ZnTi0.625Ge0.375O3 in R-3, #148, disordered solid solution / r2SCAN / formation energy: -2.30 eV per atom
PdGeO4 in C2/m, Al on Ge's site / r2SCAN+rVV10 with HSE06 band edges / (+1/0) level relative to the valence band maximum: 0.78 eV / (+1/0) level's depth below the conduction band minimum: 2.33 eV / (0/−1) level relative to the valence band maximum: 1.24 eV / (0/−1) level's depth below the conduction band minimum: 1.87 eV
smithsonite (ZnCO3) in R-3c, interstitial O, in the growth that favours it most / r2SCAN with HSE06 band edges / E_form (EF at midgap): 3.78 eV
monoclinic AlNi2Sc2 in C2/c, #15 / r2SCAN / bare plasma frequency ωpl: 3.28 eV / root-mean-square Fermi velocity: 3.12 ×10⁵ m/s / ρλ: 15.3 ×10⁻¹⁶ Ω m² / ħω_p,min: 2.47 eV / Drude plasma energy (maximum over directions): 4.03 eV / ρλ along the most favorable axis: 10.4 ×10⁻¹⁶ Ω m²
cubic AlCr4V in F-43m, #216 / r2SCAN / per-atom electron population of the occupied V(3d) states: 3.9 / DOS-weighted average of E − EF over occupied V 3d states: -1.50 eV / per-atom electron population of the occupied Cr(3d) states: 5.2 / DOS-weighted average of E − EF over occupied Cr 3d states: -2.11 eV / per-atom electron population of the occupied Al(3p) states: 2.4 / DOS-weighted average of E − EF over occupied Al 3p states: -3.36 eV
rhombohedral MgNa2GeCl6 in R3, #146 / r2SCAN / distance to the convex hull: 50 meV/atom / cohesion energy: 3.27 eV per atom / crystal density: 2.48 g/cm³
tetragonal Nb4Ta6O7 in I4/mmm, #139 / r2SCAN / modulus of rigidity: 104 GPa / Young's modulus: 275 GPa
orthorhombic Zr2LaGe in Cmcm, #63 / PBEsol / formation energy: -0.51 eV per atom
triclinic PtH14C10O4 in P-1, #2 / r2SCAN+rVV10 shifted to the HSE06 gap / optical absorption edge at 1 μm⁻¹ (direct transitions only): 3.65 eV / calculated absorption onset relative to the band gap: 0.14 eV / optical absorption edge at 10 μm⁻¹ (direct transitions only): 3.82 eV / α at 589 nm (direct transitions only): 0.00 per μm / ideal solar cell efficiency η (thickness L = 0.5 μm, direct absorption): 0.7 %
V3Ca5O12Cl apatite / r2SCAN / density of states effective mass for electrons: 12 mₑ / effective density of states at the conduction band edge at 300 K: 1.1e+21 cm^-3 / energy distance from the lowest conduction band to the next: 0.00 eV / effective mass of holes: 6.1 mₑ / effective hole mass for density of states calculations: 8.6 mₑ / effective density of states in the valence band at 300 K: 6.4e+20 cm^-3
hexagonal UCe2Se3S3 in P-62m, #189 / r2SCAN / formation energy: -1.89 eV per atom
trigonal CdMgSSe in P3m1, #156, at 6 GPa / PBEsol / minimum optical phonon frequency ω_min at the Γ point (imaginary modes negative): 30.90 cm-1 / directionally averaged lattice thermal conductivity κL at 300 K: 2.660 W/mK / lattice thermal conductivity perpendicular to the c axis at 300 K: 2.789 W/mK / lattice contribution to the c-axis thermal conductivity at 300 K: 2.401 W/mK / average lattice thermal conductivity of the isotopically pure crystal at 300 K: 2.684 W/mK
CuAt in I4/m / r2SCAN+rVV10 / distance to the convex hull: 4 meV/atom / crystal density: 7.30 g/cm³ / E_form (SOC): 0.057 eV per atom
Rh2CdZn3 in Cmmm / LDA / electronic DOS in a window of about ±0.2 eV centered on the Fermi energy: 0.321 states/eV per atom
GaSn2Bi in I-42d / r2SCAN+rVV10 / B0: 44 GPa
tetragonal Ti3Pt3Ge2Pb in I-4m2, #119 / PET-OMAD-S (machine-learned potential) / elastic tensor component C44: 70.97 GPa / Poisson's ratio (Hill): 0.327 / longitudinal wave velocity of the polycrystalline aggregate: 4.530 km/s / polycrystalline transverse sound velocity: 2.296 km/s / Debye temperature derived from elastic moduli: 290.8 K
monoclinic IrLaSr in P2_1/m, #11 / r2SCAN / single-crystal elastic constant C11: 59.7 GPa / single-crystal elastic constant C12: 50.8 GPa / single-crystal elastic constant C13: 23.8 GPa / single-crystal elastic constant C22: 68.6 GPa / single-crystal elastic constant C23: 22.2 GPa / single-crystal elastic constant C33: 50.2 GPa
orthorhombic NiNa2F4 in Pbca, #61 / r2SCAN+U / Ni NQCC (absolute value): 14.9 MHz / highest nuclear quadrupole resonance frequency of nickel: 7.47 MHz
interface of In0.5Ga0.5As with GaAs0.5625Sb0.4375, pseudomorphic on InP(001) / HSE06 + SOC / conduction band offset ΔEc (positive if lower in In0.5Ga0.5As): 0.383 eV / valence band offset ΔEv (positive if lower in GaAs0.5625Sb0.4375): -0.344 eV / calculated Eg(In0.5Ga0.5As): 0.652 eV / calculated Eg(GaAs0.5625Sb0.4375): 0.690 eV
orthorhombic AlIr2La2 in Cmce, #64 / r2SCAN / absorption cross section per unit volume of a small sphere in water from 400 to 700 nm: 13 μm²/μm³ / absorption cross section per unit volume of a small sphere in water from 700 to 1350 nm: 5.8 μm²/μm³
monoclinic TbTl2KCl6 in P2_1/c, #14 / r2SCAN+rVV10 / first-neighbor distance r(Tb–Cl): 2.65 Å / first-neighbor distance r(K–Cl): 3.02 Å / first-neighbor distance r(Tl–Cl): 3.09 Å
monoclinic MgYCa2S4 in P2/m, #10 / r2SCAN / CIELAB lightness: 31 / color coordinate a*: -3 / CIELAB yellow-blue coordinate b*: -12 / C*ab: 13
hexagonal VCrS4 in P-6m2, #187 / r2SCAN+rVV10 / average phonon frequency: 279 cm-1 / Debye temperature from the mean phonon frequency: 536 K / largest phonon DOS gap: 0 cm-1 / zero-point vibrational energy: 51.9 meV/atom / specific heat at constant volume at 298 K: 0.551 kJ/(kg K)
I4/mmm Ba2ZrO4(110) on a C2/c Nb2O5(100) substrate / r2SCAN+rVV10 with HSE06 band edges / valence band offset ΔEv (positive if lower in Nb2O5): 0.512 eV / conduction band offset ΔEc (positive if lower in Nb2O5): 1.02 eV